## Zn4AuMn3 (No. 65)
WC results
unit-cell volume: 217.1 Å³
number of atoms in the cell: 16

## W2HfO6 (No. 14)
r2SCAN results
unit-cell volume (Z = 6): 615.1 Å³
volume per atom: 11.39 Å³

## Cu4Rh3Ta3 (No. 156)
r2SCAN results
unit-cell volume: 144.9 Å³
number of formula units Z: 1

## TaNbZn4Tl2 (P4/mmm)
PET-OMat-S (machine-learned potential) results
unit-cell volume: 282.3 Å³
number of formula units Z: 2
volume per atom: 17.65 Å³

## Ca2Ag2Al (Immm)
r2SCAN results
unit-cell volume (10 atoms): 239.4 Å³

## BiYSrBaO6 (No. 86)
r2SCAN results
unit-cell volume: 615.6 Å³
number of atoms in the cell: 40
volume per atom: 15.39 Å³

## PbSbNO2 (No. 46)
MACE-MPA-0+D3(BJ) (machine-learned potential) results
unit-cell volume (20 atoms): 285.3 Å³

## NbIn17Sb6S36 (No. 6)
HSEsol results
unit-cell volume: 1384 Å³
number of atoms in the cell: 60

## Ag2YbSi2 (No. 139)
r2SCAN results
unit-cell volume: 184.6 Å³
number of formula units Z: 2
volume per atom: 18.46 Å³

## NiIrBa2O6 (No. 225)
LDA results
remark: doubtful
unit-cell volume (Z = 4): 487.5 Å³

## Zr6AlGa2N3 (C2/m)
MACE-MPA-0 (machine-learned potential) results
unit-cell volume (Z = 2): 392.0 Å³

## V2Te (No. 139)
PBEsol results
unit-cell volume: 92.91 Å³
number of formula units Z: 2